With DFT-r2SCAN, we obtain for TaMoPtNi (No. 47) a volume of the unit cell (4 atoms) of 58.44 Å³.
With DFT-r2SCAN, we obtain for LaMnZr$_{2}$N$_{4}$ (No. 63) a cell volume (Z = 4) of 419.8 Å³.
Calculations on Mg$_{2}$NiIn (No. 123) with DFT-r2SCAN yield a volume of the conventional unit cell of 71.80 Å³ and a number of atoms in the cell of 4.
With r2SCAN+rVV10, we obtain for FrLi$_{2}$I$_{3}$ (No. 115) a cell volume (Z = 1) of 225.7 Å³ and a volume per atom of 37.62 Å³.